{"compound": "CaCu8Sn3", "space_group": "#156", "method": "r2SCAN", "DOS at the Fermi level (SOC included) [per eV per atom]": 0.28}
{"compound": "La2Y3Si4", "space_group": "P21/c", "method": "r2SCAN", "electric field gradient (EFG) Vzz at lanthanum nuclei [×10²¹ V/m²]": 9.78, "La-site field-gradient asymmetry parameter": 0.30, "abs(CQ) for La [MHz]": 48.7, "highest pure quadrupole resonance frequency of lanthanum [MHz]": 10.3}
{"compound": "RhNiCu", "space_group": "P3m1", "method": "MVS", "DOS within ~0.2 eV of EF [states/eV per atom]": 0.932, "⟨vF⟩ [10⁵ m/s]": 3.716, "spin polarisation near the Fermi level [%]": -60.63, "maximum local spin moment [μ_B]": 0.817}
{"compound": "BaIn2HfF8", "space_group": "#10", "method": "r2SCAN", "avg. Bader charge (Ba) [e]": 1.74, "avg. Bader charge (In) [e]": 0.94, "avg. Bader charge (Hf) [e]": 2.91, "avg. Bader charge (F) [e]": -0.82}
{"compound": "strontium hydride chloride", "space_group": "#129", "system": "absolute temperature 300 K", "method": "r2SCAN", "κ_lat (a axis) [W/mK]": 4.9, "lattice thermal conductivity κl in the b direction [W/mK]": 4.9, "κL,c [W/mK]": 3.2}
{"compound": "Fm-3m SrF2(111) on P-3m1 Ge2Sb2Te5(0001), fit 2", "method": "r2SCAN+rVV10 with HSE06 band edges", "band offset VBM(SrF2) − VBM(Ge2Sb2Te5) [eV]": -4.51, "band offset CBM(SrF2) − CBM(Ge2Sb2Te5) [eV]": 4.23}
{"compound": "RuSbS", "space_group": "#14", "system": "arsenic dopant on a sulfur site (As(S)), in the growth limit that most favours this defect", "method": "r2SCAN with HSE06 band edges", "charge-state 0 formation energy (EF at the VB maximum) [eV]": 0.81, "charge-state -1 formation energy (EF at the VB maximum) [eV]": 0.89}
{"compound": "Sr2AmSbO6", "space_group": "P21/c", "method": "r2SCAN", "abs(CQ) for Sb [MHz]": 19.3, "highest pure quadrupole resonance frequency of antimony [MHz]": 5.24}
{"compound": "CeNi2As2", "space_group": "P4/nmm", "method": "r2SCAN", "Ce 5d orbital occupancy per atom": 2.4, "Ce 4f orbital occupancy per atom": 1.2, "occupied Ce 4f band centre relative to EF [eV]": -0.48, "Ni 3d orbital occupancy per atom": 8.9, "occupied Ni 3d band centre relative to EF [eV]": -2.15, "As 4s orbital occupancy per atom": 1.6}
{"compound": "chalcopyrite MgSnAs2", "method": "HSE06", "calculated minimum direct band gap [eV]": 1.29, "bandgap calculated with spin–orbit coupling (SOC) [eV]": 1.21, "calculated direct band gap with SOC [eV]": 1.21}
{"compound": "Au2Cu2InSn", "space_group": "#107", "method": "PBEsol", "cell volume per atom [Å³ per atom]": 17.5}
{"compound": "Mg5ZnIn6", "space_group": "Immm", "method": "r2SCAN", "resistivity × MFP, worst axis [×10⁻¹⁶ Ω m²]": 11.0}